Zn2Sn2Sb3As [C2], T = 300 K by r2SCAN+rVV10 -> 50% quantile of the κ_L-weighted phonon frequency distribution for a 100 nm grain size 48 cm^-1, 90% quantile of the κ_L-weighted phonon frequency distribution for a 100 nm grain size 100 cm^-1
LaGeS3 [P2_1/c], T = 300 K by r2SCAN -> 50% quantile of the κ_L-weighted phonon frequency distribution for a 100 nm grain size 40 cm^-1, 90% quantile of the κ_L-weighted phonon frequency distribution for a 100 nm grain size 96 cm^-1